DFT results

[SCAN+rVV10] Mn [Pm-3n], (111) surface, 6.6 Å film (remark: doubtful): total magnetic moment per atom = 0.58 μ_B/atom
[r2SCAN+rVV10] RbGdHgS3 [Cmcm, No. 63]: Néel temperature = 2.8 K, mean-field estimate of the ordering temperature = 7.4 K, Curie-Weiss temperature θ_CW = -8.1 K, energy span of the magnon dispersion = 0.54 meV, highest magnon speed = 0.28 km/s
[r2SCAN+rVV10 with HSE06 band edges] Au(111) (Fm-3m) on InSe(0001) (P63/mmc) (remark: this method failed a lab check: a barrier's change between two metals on one substrate): n-type barrier height = -0.0428 eV, p-type barrier height = 1.16 eV
[r2SCAN+U+rVV10] MnUI6 [P-31m, No. 162]: total magnetic moment per atom = 0.00 μ_B/atom
[r2SCAN meta-GGA] B2 VRu [Pm-3m, No. 221]: vibrational free energy at 50 K = 31 meV per atom, vibrational free energy at 100 K = 28 meV per atom, vibrational free energy at 200 K = 10 meV per atom, vibrational free energy at 298 K = -19 meV per atom, vibrational free energy at 600 K = -151 meV per atom, vibrational free energy at 1000 K = -384 meV per atom
[r2SCAN+rVV10 with HSE06 band edges] SrMg2As2 [P-3m1, No. 164], point defect Li(Sr): trap level E_t − E_v (-/0) = 0.05 eV, trap depth E_c − E_t (-/0) = 1.90 eV
[r2SCAN+rVV10] Cmcm Y3Ge4(001) on Fm-3m SrS(100): minimum atom–atom distance between film and substrate = 2.86 Å, interface dipole potential step ΔV = 1.07 eV
[r2SCAN+rVV10] amorphous Si85Mg15 oxynitride with 50% N (remark: a learned potential made the glass): c_v (harmonic, 500 K) = 0.977 J/(g K), c_v (harmonic, 600 K) = 1.04 J/(g K)
[GGA-PBEsol] ScCuSnS3 [P21/m, No. 11]: ⟨d_NN⟩ (Sc site, 6-fold coordination) = 2.590 Å
[r2SCAN meta-GGA] KAsOF4 [P21/c, No. 14]: energy above the hull (EAH) = 0.0 meV per atom, cohesive energy per atom = 3.88 eV per atom, ρ = 3.45 g/cm^3
[r2SCAN+rVV10 with HSE06 band edges] ZnTe(110) (F-43m) grown on InAs(110) (F-43m), fit 2 (remark: this method missed its lab check): valence band lineup (ZnTe measured from InAs) = -0.20 eV, conduction band lineup (ZnTe measured from InAs) = 1.55 eV
[GGA-PBEsol] MgZr4InC2 [P-6m2, No. 187], point defect Sn(In), 1/4 substitution: ΔE_sub = -0.59 eV
[PET-OMat-S (machine-learned potential)] WTaAs3 [C2/m, No. 12]: ΔH_f = -0.19 eV per atom
[r2SCAN meta-GGA] C14 MoBe2(10-11) surface [P63/mmc, No. 194], outermost layer Mo, subsurface 2 Be and, on the other side, outermost layer MoBe, subsurface Be: average surface energy = 3.35 J m-2, mean tensile surface stress averaged over in-plane directions = 2.3 N/m
[vdW-DF3-opt1] ordered Hg0.2Zn0.8Te(100) surface [Imm2, No. 44], 8.7 Å thin film: computed minimum direct band gap = 1.362 eV
[r2SCAN meta-GGA] RhRuTaO6 [P42nm, No. 102]: hole eff. mass (ab plane) = 2.7 m_0, c-axis hole mass m_h,c = 6.1 m_0
[r2SCAN meta-GGA] CaRuZn [Imma, No. 74]: imaginary dielectric function ε_2 (interband only) at 3 eV = 10, imaginary dielectric function ε_2 (interband only) at 5 eV = 4.2
[r2SCAN+rVV10] C12H32S2Si4 [P-1, No. 2]: energy above the hull (EAH) = 116 meV per atom, cohesive energy per atom = 4.03 eV per atom, ρ = 1.20 g/cm^3
[r2SCAN+rVV10] Sm2O2S(01-11) (P-3m1) covered by Ba2Bi2O5(100) (P21/c): W_sep = 0.633 J m-2, minimum atom–atom distance between film and substrate = 2.34 Å, interface dipole potential step ΔV = -0.564 eV
[r2SCAN meta-GGA] Ag5VO4F2 [Amm2, No. 38]: r²SCAN bandgap excluding SOC = 1.02 eV
[r2SCAN meta-GGA] Sr2Pd3GaSi4 [P-4m2, No. 115] (remark: metallic, and in good metals electrons carry most of the heat): B/G ratio = 2.29, longitudinal wave velocity = 5.07 km/s, speed of sound (transverse waves) = 2.66 km/s, mean sound speed = 2.98 km/s, Debye temp. = 334 K, theoretical minimum κ_L = 0.82 W m⁻¹ K⁻¹
[HSE06 hybrid DFT] 4H-carborundum, point defect Be(Si): magnetic moment (q = -1) = 1 μB, magnetic moment (q = -2) = 0 μB
[r2SCAN+rVV10 shifted to the HSE06 gap] C13H12ClCuN9S [Cmc21, No. 36]: n_∞ = 1.83, optical dielectric constant = 3.35, RI at 589 nm = 1.88, long-wavelength birefringence = 0.047, Δn(589 nm) = 0.052, Abbe number = 24
[r2SCAN meta-GGA] Ca5Ge2N6 [C2/c, No. 15]: Fröhlich polaron constant α of conduction electrons = 1.41, polaron binding energy E_pol (electron) = 74 meV, m*_pol (electron) = 0.42 m_0, hole Fröhlich coupling constant = 3.60, hole polaron stabilization energy = 196 meV, mean LO phonon frequency ω_LO = 51 meV
[r2SCAN+rVV10] C18H12N2O4 [P-1]: ΔH_f = -0.13 eV per atom
[r2SCAN meta-GGA] Ba2Bi2CuZnF14 [C2/c]: DOS effective mass m_d* of the conduction band = 14 m_0, effective density of states for electrons at T = 300 K = 1.3e+21 cm⁻³, CB1–CB2 separation within the CBM spin channel = 0.00 eV, spin splitting between the conduction band edges = 2.59 eV, hole DOS mass m_dh = 18 m_0, N_v at 300 K = 1.8e+21 cm⁻³
[MACE-MPA-0+D3(BJ) (machine-learned potential)] C4H6N4O4 [R-3, No. 148], at a pressure of 2 GPa: lowest optical-branch frequency at the BZ center (negative for an imaginary mode) = 43.65 cm-1
[r2SCAN+rVV10] CsZnO [Immm, No. 71]: occupation n_5p per Cs atom = 5.9, cesium 5p band centre (filled states only, valence band top at zero) = -8.88 eV, occupation n_3d per Zn atom = 9.9, zinc 3d band centre (filled states only, valence band top at zero) = -6.13 eV, occupation n_2p per O atom = 5.4, oxygen 2p band centre (filled states only, valence band top at zero) = -2.37 eV
[r2SCAN meta-GGA] Ti9In3C2 [P-3m1, No. 164]: 3d-projected local density of states at the Fermi level per eV per titanium atom = 1.00, 5s-projected local density of states at the Fermi level per eV per indium atom = 0.003, 5p-projected local density of states at the Fermi level per eV per indium atom = 0.069, 2p-projected local density of states at the Fermi level per eV per carbon atom = 0.036
[r2SCAN+U shifted to the HSE06 gap] CuNi(SO4)2 [P21/c, No. 14]: n_∞ = 1.73, optical dielectric constant = 2.99, RI at 589 nm = 1.76, long-wavelength birefringence = 0.082, Δn(589 nm) = 0.102, Abbe number = 32
[r2SCAN meta-GGA] Ca2Ni2Si [Immm]: lightness (L*) = 79, colour parameter a* = -1, CIELAB b* = 5, colour coordinate C* (CIELAB) = 5
[r2SCAN with HSE06 band edges] Ag2BeSiSe4 [I-4, No. 82], point defect Al(Be): trap level E_t − E_v (0/+) = 2.41 eV, trap depth E_c − E_t (0/+) = 0.03 eV